First-principles data

r2SCAN shifted to the HSE06 gap run on kamchatkite (KCu3O(SO4)2Cl) (Pnma) finished: energy at which direct absorption first reaches 1 per micrometre = 3.69 eV, calculated E_onset − E_g = 0.07 eV, energy at which direct absorption first reaches 10 per micrometre = 3.87 eV, 589 nm absorption coefficient due to k-conserving transitions = 0.00 per μm, photovoltaic efficiency limit of a 0.5 μm film from direct optical transitions = 0.6 %